Computed values

monoclinic TlCoIrCl6 [C2, monoclinic]
functional: HSE06
magnitude of the largest Co magnetic moment within atomic spheres: 2.68 Bohr magnetons

cubic VRuIrGa [F-43m, cubic]
functional: rSCAN
mean density of states in a window of roughly ±0.2 eV centred on E_F: 0.706 states/eV per atom
mean magnitude of the group velocity on the Fermi surface: 1.743 10⁵ m/s
DOS spin polarization near E_F: 95.89 %
largest atomic spin magnetic moment: 1.043 Bohr magnetons

monoclinic Y4InSi [P2_1/m, monoclinic]
functional: r2SCAN
theoretical band gap: 0.00 eV

monoclinic MgZn2Al6 [C2/m, monoclinic]
functional: r2SCAN
magnesium electric field gradient (V_zz): -0.41 ×10²¹ V/m²
asymmetry parameter of the electric field gradient at Mg: 0.38
Mg quadrupolar coupling magnitude: 1.96 MHz
max. NQR freq. (Mg): 0.571 MHz
zinc electric field gradient (V_zz): 0.52 ×10²¹ V/m²
asymmetry parameter of the electric field gradient at Zn: 0.01

monoclinic MgBi2 [C2/m, monoclinic]
functional: r2SCAN+rVV10
magnesium electric field gradient (V_zz): -0.62 ×10²¹ V/m²
asymmetry parameter of the electric field gradient at Mg: 0.52
Mg quadrupolar coupling magnitude: 2.98 MHz
max. NQR freq. (Mg): 0.855 MHz

rhombohedral ordered Hg0.5Cd0.5Te [R3m, rhombohedral], CB electrons
functional: r2SCAN with spin–orbit coupling
remark: The undoped crystal's own electrons and holes change the coefficient by 10 μV/K or more up to 10¹⁸ per cm³ at 600 K and up to 10¹⁹ at 900 K, and the second set's often at heavier doping and lower temperature too. Those values hang on the gap, and on giving electrons and holes the same relaxation time. r2SCAN can close a real gap. HSE06 gives these bands a gap of 0.32 eV
thermoelectric power (TEP) at room temperature with doping of 1e+18 per cubic centimetre: -72 uV/K
thermoelectric power (TEP) at room temperature with doping of 1e+19 per cubic centimetre: -41 uV/K

triclinic Ag5In4 [P-1, triclinic]
functional: r2SCAN
theoretical band gap: 0.00 eV

monoclinic RbRh5S8 [C2/m, monoclinic]
functional: r2SCAN
formation energy relative to the convex hull: 0.0 meV per atom
energy of cohesion: 4.39 eV per atom
mass density: 5.38 g/cc